DFT results

At the r2SCAN+rVV10 level, cubic Na(110)/tetragonal Hf3Si2(110), fit 3 shows a W_sep of 1.64 J/m2, a minimum distance across the interface d_min of 3.00 Å and a work function difference (film minus the substrate) of -1.51 eV.
At the HSE06 level, Na2BaU2O7 (space group I4/mmm) shows a calculated minimum direct band gap of 3.84 eV.
According to r2SCAN, the (110) surface of CuCd2GaS4 (space group I-42m) has a surface formation energy of 0.49 J/m2.
At the r2SCAN level, rhombohedral InZrSeS (space group No. 160) shows an energy width ΔE of the hyperbolic window of 0.20 eV and a mean imaginary part of the interband dielectric function from 800 to 2500 nm of 16.
At the r2SCAN+rVV10 level, monoclinic RuHCl5 (space group No. 15) shows a b-axis hole mass mh,b of 3.2 mₑ, a m*h,∥c of 3.8 mₑ and a mh* (⊥ bc plane) of 50 mₑ.
According to r2SCAN+rVV10, orthorhombic Ag2GeTeS2 (space group No. 44) has a pressure shift rate of the highest-frequency vibrational mode of 7.0 cm-1/GPa, a mode gamma of the highest-energy phonon of 0.99, a lowest mode gamma of vibrations at 50 cm-1 or higher of -0.4 and a K0 of 57 GPa.
According to a learned potential, amorphous Si49Al39Sr12 oxynitride with 9% N has a mass per unit volume of 2.819 g/cm^3, a number density n of 73.538 atoms/nm³ and an average cation coordination number of 4.455.
At the r2SCAN+rVV10 level, rhombohedral Tl3InSn3S8 (space group No. 166) shows an electronic density of states at the Fermi level N(EF) of 0.52 per eV per atom.
At the r2SCAN level, Pd6Tl2H (space group P4/mmm) shows a heat of formation of -0.25 eV/atom.
At the r2SCAN+U level, tetragonal BaLa2Cr2O7 (space group No. 139) shows a total magnetic moment per atom of 0.00 μ_B/atom.
According to r2SCAN + spin-orbit coupling, SnTe2Se6 (space group C2/m) has an electronic band gap at the r2SCAN+SOC level of 0.36 eV.
According to r2SCAN, La2Zn4GeSi3 (space group P-4m2) has a calculated bandgap of 0.00 eV.
According to PET-OMAD-S+D3(BJ) (machine-learned potential), tetragonal BeHg4Se5 (space group No. 82) (remark: without LO-TO splitting) has a top zone-centre optical mode of 477 cm-1.
According to r2SCAN, monoclinic Ba2Sr2CaTi5O15 (space group No. 6) has an ε∞ of 5.39, a refraction index of 2.32, a n_max − n_min of 0.106, a normal-incidence reflectance below the band gap of 0.158, an electronic polarizability of 43.6 Å³ per formula unit and a maximum polar LO phonon wavenumber of 825 cm-1.
At the r2SCAN+rVV10 level, monoclinic Ba3Ge2P4 (space group No. 15) shows a shortest Ge–P bond length of 2.31 Å and a shortest Ba–P bond length of 3.20 Å.
According to r2SCAN, monoclinic Tl3BiSc2S6 (space group No. 12) has an energy above the hull (EAH) of 6 meV/atom, a crystal binding energy relative to isolated atoms of 4.08 eV/atom, a theoretical density of 6.20 g/cm^3 and a ΔEf with SOC of -1.153 eV/atom.
At the r2SCAN level, tetragonal Sr5ZnIn4 (space group No. 123) (remark: metallic, and in good metals electrons carry most of the heat) shows a bulk modulus divided by modulus of rigidity of 1.58, a longitudinal acoustic velocity of 3.37 km s⁻¹, a sound velocity vT (shear mode) of 1.98 km s⁻¹, an average elastic wave velocity vm of 2.19 km s⁻¹, a Debye temperature of 204 K and a lower limit of lattice thermal conductivity of 0.40 W m-1 K-1.
According to r2SCAN + spin-orbit coupling, electrons as charge carriers in tetragonal lithium hexafluorostannate (space group No. 136) has a S at carrier concentration 1e+18 cm⁻³ and T = 300 K of -463 μV/K, a S at carrier concentration 1e+19 cm⁻³ and T = 300 K of -269 μV/K and a S at carrier concentration 1e+20 cm⁻³ and T = 300 K of -102 μV/K.
According to r2SCAN+rVV10, trigonal Ta2C(01-11)/hexagonal BaAg5(10-10) has a W_sep of 2.09 J/m2, a minimum distance across the interface d_min of 2.64 Å and a work function difference (film minus the substrate) of 0.397 eV.
At the r2SCAN level, orthorhombic Sr3Ir3Zn (space group No. 63) shows a smallest iridium–iridium separation d_min of 2.49 Å, a shortest Ir–Zn bond length of 2.62 Å and a shortest Sr–Ir bond length of 3.03 Å.
At the HSE06 level, orthorhombic YAuOS (space group No. 67) ((001) biaxial strain, ε = +2%) shows a calculated smallest direct gap of 1.290 eV, a harmonic average of the effective mass of holes over crystal directions of 0.332 mₑ, a total energy per atom referenced to zero strain of 6.487 meV/atom and an average in-plane stress (tensile positive) of 2.926 GPa.
At the PBEsol level, monoclinic LuCu6Ta7O22 (space group No. 5) shows a total magnetic moment per atom of 0.00 μ_B/atom.
At the r2SCAN with HSE06 band edges level, Zr2Pd on top of ZnO(10-10) (remark: this method failed its lab check) shows an n-type Schottky barrier height of -0.15 eV and a p-type Schottky barrier height of 2.65 eV.
According to PBEsol, monoclinic Tl2PdHgF6 (space group No. 12) has a harmonic average of the effective mass of holes over crystal directions of 1.352 mₑ.